Compound & Symmetry & Method & Result \\
\hline
Mg6TaNbN6 & Amm2 & PET-OMat-S (machine-learned potential) & unit-cell volume 371.4 Å³; number of atoms in the cell 28; volume per atom 13.26 Å³ \\
Br3Cl2ILi6 & P1 & DFT-PBEsol & unit-cell volume 288.3 Å³; number of atoms in the cell 12 \\